Within DFT-PBE, tetragonal AlCo₂Mo (space group #123) (remark: doubtful; other calculations of this phase find no net moment) is found to have a net magnetic moment of 1.94 μB per formula unit.